First-principles data

We ran DFT (r2SCAN) on TiAl3-type Pd$_3$In and found that its mean vibrational wavenumber of the Pd sublattice is 130 1/cm and its mean vibrational wavenumber of the In sublattice is 126 1/cm.